Computed values

At the r2SCAN+rVV10 level, KLi11B2P6O16 (space group Imm2) shows a unit-cell volume of 1701 Å³ and a number of formula units Z of 4.
At the r2SCAN level, Pt3V5 (space group P-4m2) shows a unit-cell volume (8 atoms) of 111.7 Å³.
At the BEEF-vdW level, Ga2InB2Sb5 (space group R3m) shows a unit-cell volume (hexagonal axes) of 804.1 Å³ and a number of atoms in the cell of 30.
According to PBEsol, TiHfCs2Br6 (space group P-3m1) has a unit-cell volume of 306.8 Å³ and a number of formula units Z of 1.
According to LDA, Zn2SrN2 (space group P-3m1) has a unit-cell volume of 63.52 Å³ and a number of atoms in the cell of 5.
According to r2SCAN, Ag2Sr2TeSF2 (space group P4mm) has a unit-cell volume (Z = 1) of 166.2 Å³ and a volume per atom of 20.77 Å³.
According to MACE-MPA-0 (machine-learned potential), RuNi3Ge2Si2 (space group Pm) has a unit-cell volume (8 atoms) of 106.7 Å³ and a volume per atom of 13.34 Å³.
At the HSEsol level, Zn15Be16SnTe32 (space group I-4m2) shows a unit-cell volume (128 atoms) of 3228 Å³.
According to r2SCAN, Ni2AuLa2 (space group Immm) has a unit-cell volume of 209.1 Å³, a number of formula units Z of 2 and a volume per atom of 20.91 Å³.
At the PBEsol level, CuZn3S4 (space group P-43m) shows a unit-cell volume of 149.0 Å³, a number of formula units Z of 1 and a volume per atom of 18.63 Å³.
According to PBE+D3, cubic BiLi3 (space group Fm-3m) has a unit-cell volume of 289.6 Å³ and a number of formula units Z of 4.
At the optB86b-vdW level, LaBiOSe2 (space group P4/nmm) shows a unit-cell volume (10 atoms) of 250.1 Å³ and a volume per atom of 25.01 Å³.
At the SevenNet-0 (machine-learned potential) level, 2H-CuGaO2 (space group P63/mmc) shows a unit-cell volume of 90.72 Å³ and a number of atoms in the cell of 8.
According to LDA, CoPt2NiSi4 (space group Pm) has a unit-cell volume (8 atoms) of 104.2 Å³.
At the r2SCAN level, Bi4Ni4Hf3 (space group P-43m) shows a unit-cell volume of 233.4 Å³, a number of atoms in the cell of 11 and a volume per atom of 21.22 Å³.
At the PBE level, ScVC2 (space group R-3m) shows a unit-cell volume (hexagonal axes) of 126.2 Å³ and a number of formula units Z of 3.